Calculations on HfLi4Hg (space group C2/m, #12) with MACE-MPA-0 (machine-learned potential) yield a unit cell volume of 227.1 Å³, a number of atoms in the cell of 12 and a volume per atom of 18.92 Å³.
With optPBE-vdW, we obtain for Zr3GeO8 (space group Pmmm, #47) a unit cell volume (12 atoms) of 149.0 Å³ and a volume per atom of 12.42 Å³.
Calculations on antifluorite Rb2S (space group Fm-3m) with r2SCAN meta-GGA yield a unit cell volume of 469.7 Å³, a number of atoms in the cell of 12 and a volume per atom of 39.14 Å³.
Calculations on PdSn4 (space group Ccce, #68) with r2SCAN meta-GGA yield a unit cell volume (20 atoms) of 483.9 Å³.